We ran r²SCAN with HSE06 band edges on N_O in bixbyite indium oxide and found that its zero-phonon line for hole capture in charge state -1 is 2.01 eV, its Franck–Condon relaxation energy on hole trapping by the -1 charge state is 0.76 eV, its avg. phonon energy (h⁺ capture at q = -1) is 44 meV, its lower bound on the Huang–Rhys factor S for hole capture in charge state -1 is 17.1, its classical hole capture barrier (q = -1) is 0.51 eV and its vertical emission energy for radiative hole capture by the -1 state is 1.25 eV.

We ran r²SCAN with HSE06 band edges on v_O in In(SeO3)(OH) (P-1, no. 2) (2i site at (0.14, 0.16, 0.71)) (remark: further charges may be stable) and found that its zero-phonon transition energy for electron capture by the q = +1 defect is 2.75 eV, its structural relaxation energy after a defect of charge +1 captures an electron is 0.98 eV, its mean energy of the phonons coupled to electron capture by a center of charge +1 is 72 meV, its configuration-coordinate crossing-point barrier for electron capture by the +1 charge state is 0.81 eV, its emission maximum assuming radiative electron capture by a center of charge +1 is 1.78 eV and its FWHM at 300 K of the luminescence from electron capture by a centre of charge +1 is 0.67 eV.